Q: What does r2SCAN+rVV10 give for TlCl [Cmcm]?
A: The incompressibility is 24 GPa.
Measurements on TlCl (CsCl type, Pm-3m) find a bulk modulus of 24.04 GPa (single crystal, 300 K, adiabatic, ultrasonic pulse).

Q: What does DFT (r2SCAN) give for In3La [Pm-3m]?
A: The magnetization M is 0.00 Bohr magnetons per atom.

Q: What does r2SCAN+rVV10 give for Ag2B4O7 [C2]?
A: The computed smallest direct gap is 2.74 eV.

Q: What does PET-OMat-S+D3(BJ) (machine-learned potential) give for a 2D sheet of ordered GaTe0.5Se0.5 [P3m1] (3L)?
A: The cleavage energy Ecl is 0.32 J/m².